| Compound | Symmetry | System | Method | Remark | Result |
|---|---|---|---|---|---|
| tetragonal NiF2(110) covered by cubic RbCaF3(100), lattice match 2 | - | - | r2SCAN+rVV10 | - | work of interfacial separation 1.14 J m⁻²; shortest interatomic distance across the interface 1.98 Å; interfacial dipole shift -2.61 eV |
| Ba2CaAl2As4 | C2/m | Si on Al's site, in the growth that favours it most | r2SCAN+rVV10 with HSE06 band edges | - | formation energy (charge +1, Fermi level at VBM) 0.34 eV; formation energy (charge 0, Fermi level at VBM) 1.16 eV; formation energy (charge -1, Fermi level at VBM) 2.56 eV |
| interface of InP with AlAsSb (Sb content 31.25%), (001) orientation, at the in-plane lattice constant of InP | - | - | HSE06+SOC | - | CBO (AlAs0.6875Sb0.3125 − InP) 0.499 eV; VBO (InP − AlAs0.6875Sb0.3125) -0.361 eV; theoretical band gap of InP 1.38 eV; theoretical band gap of AlAs0.6875Sb0.3125 1.52 eV |
| CaLaSb4 | #65 | - | r2SCAN+rVV10 | - | width of the hyperbolic frequency range 2.02 eV; average imaginary part of the interband relative permittivity (800–2500 nm) 20 |
| P63mc GaN(0001)A on F-43m BP(111)B | - | - | r2SCAN+rVV10 | - | work of interfacial separation 4.57 J m⁻²; shortest interatomic distance across the interface 1.72 Å |
| NbFeNiRh | #47 | - | r2SCAN meta-GGA | - | ωp 4.11 eV; square root of the mean-square Fermi velocity 4.93 ×10⁵ m/s; product of resistivity and mean free path 16.2 ×10⁻¹⁶ Ω m²; smallest intraband plasma frequency 4.04 eV; maximum plasma energy ħω_p 4.14 eV; electrical resistivity times electron mean free path (ρ·λ) for transport along the best axis 15.3 ×10⁻¹⁶ Ω m² |
| low-temperature NaTiSi2O6 pyroxene | - | - | r2SCAN+U | - | single-axis rms displacement u_rms (Na, 298 K) 0.116 Å; single-axis rms displacement u_rms (Ti, 298 K) 0.064 Å; single-axis rms displacement u_rms (Si, 298 K) 0.063 Å; single-axis rms displacement u_rms (O, 298 K) 0.083 Å |
| Fe4Ni3 | I4/mmm | - | r2SCAN meta-GGA | - | magnetic moment 1.9 μ_B/atom |
| crystalline MoTiN2 electrode on amorphous HfSiO4 | - | - | r2SCAN with HSE06 band edges | a learned potential made the glass; doubtful | hole barrier height 4.852 eV |
| CoNi2Cu | #225 | double counting: fixed, kelvin: 600 | PBEsol+DMFT at 600 K with a fixed double counting, paramagnetic | - | charge gap of the paramagnetic DMFT solution 0.0 eV; maximum persistent local magnetic moment along one axis in the paramagnetic state (DMFT) 1.70 μB; largest DMFT instantaneous on-site magnetic moment (z component) 1.88 μB |
| lanthanum platinum bismuthide | #186 | - | HSE06 hybrid DFT | - | theoretical band gap 0.0 eV |
| SrLaPt2Ge6 | #38 | - | r2SCAN meta-GGA | - | frequency of the lowest Γ-point optical mode (negative values denote imaginary frequencies) 69.82 cm⁻¹ |